TiSnSb (space group Fddd) by r2SCAN meta-GGA → compression modulus 91 GPa